DFT (PBEsol) run on Cu4ZrS4 (copper zirconium sulfide) [I-42m, no. 121], +1.6% (110) biaxial strain (remark: without LO-TO splitting) finished: highest phonon wavenumber at q = 0 (without LO–TO splitting) = 429 1/cm